{"formula": "trigonal SnGeSi4", "sg": "P3m1, no. 156", "xc": "r2SCAN", "unit-cell volume (6 atoms) [Å³]": 136.8}
{"formula": "hexagonal PtTe", "sg": "P63/mmc, no. 194", "xc": "SevenNet-0 (machine-learned potential)", "unit-cell volume (4 atoms) [Å³]": 89.39}
{"formula": "Cs2AgSbCl6 double perovskite", "sg": "Fm-3m", "xc": "PBEsol", "unit cell volume [Å³]": 1180, "number of atoms in the cell": 40, "volume per atom [Å³]": 29.49}
{"formula": "In2PbGeTe2", "sg": "Cm", "xc": "vdW-DF3-opt2", "unit-cell volume (12 atoms) [Å³]": 418.6}
{"formula": "monoclinic NaMgGa8", "sg": "C2/m, no. 12", "xc": "PBEsol", "unit-cell volume (20 atoms) [Å³]": 393.1}
{"formula": "Ba3CaU2S9", "sg": "P-3m1", "xc": "r2SCAN+rVV10", "volume of the conventional unit cell [Å³]": 419.8, "number of formula units Z": 1}
{"formula": "La2Ru12P7", "sg": "P-6", "xc": "r2SCAN", "unit cell volume (21 atoms) [Å³]": 306.8}
{"formula": "tetragonal Sc2BC2", "sg": "I4/mmm, no. 139", "xc": "r2SCAN", "unit cell volume (10 atoms) [Å³]": 118.3}